Computed values

Ir2Rh2FeY2B4 (Fmmm) by r2SCAN → B-site Vzz 0.76 ×10²¹ V/m², B-site field-gradient asymmetry parameter 0.91, modulus of the boron nuclear quadrupole coupling e²Qq/h 0.750 MHz, highest ν_NQR(B) 0.423 MHz